Simulation summary

Within PET-OMAD-S+D3(BJ) (machine-learned potential), AlGa3P2Sb2 (C2) is found to have a longitudinal sound speed in the polycrystalline material of 4.903 km s⁻¹, a transverse wave speed cT in a polycrystalline solid of 2.750 km s⁻¹ and a Debye temperature from elastic constants of 319.6 K.